{"compound": "Ag2CdSnSe2S2", "space_group": "#42", "system": "N-for-Se substitution", "method": "HSE", "ε(0/−1) − Ev [eV]": 0.47, "Ec − ε(0/−1) [eV]": 0.43}
{"compound": "Ag2HgGeS4", "space_group": "#7", "system": "Hg on the Ag site, site 2a: 0.23 0.32 0.75", "method": "r²SCAN with HSE06 band edges", "ε(+1/0) − Ev [eV]": 1.52, "Ec − ε(+1/0) [eV]": 0.01}